Computed values

Compound	Symmetry	Method	Width of the hyperbolic frequency range [eV]	Average interband contribution to Im(ε) in the 800–2500 nm range
tetragonal Ca₂La₂Ru	P4/mmm	DFT (r2SCAN)	0.00	32
rhombohedral Fe₆Ga	R-3m	DFT (r2SCAN)	0.00	33
rhombohedral Ti	R-3m	DFT (r2SCAN)	0.00	41
trigonal Ba₃Sr₂In₄	P-3m1	DFT (r2SCAN)	0.00	31
hexagonal CaCu₄Ga₆	P-6m2	DFT (r2SCAN)	0.00	66
monoclinic La₅Pd₅Au₂	C2/m	DFT (r2SCAN)	0.00	33
MgIn4SnS8	R3m	DFT (r2SCAN)	0.00	0.94
ZrCu2Zn9	P6/mmm	DFT (r2SCAN)	0.00	43
orthorhombic MgSb₃	Cmcm	r²SCAN+rVV10	0.00	29
monoclinic Pt₈Zn₂Sb	C2/m	DFT (r2SCAN)	0.00	49
orthorhombic Ca₃IrAg₂	Cmmm	DFT (r2SCAN)	0.00	39
Ag8Ga6Sn	R-3	DFT (r2SCAN)	0.00	67
Au2TeSe	Cm	r²SCAN+rVV10	0.03	12
orthorhombic SrCaPt	Pnma	DFT (r2SCAN)	0.00	32
tetragonal Ca₂MgAg₃Ga₄	P-4m2	DFT (r2SCAN)	0.00	32
monoclinic Sc₅GeO₅	C2/m	DFT (r2SCAN)	0.41	3.0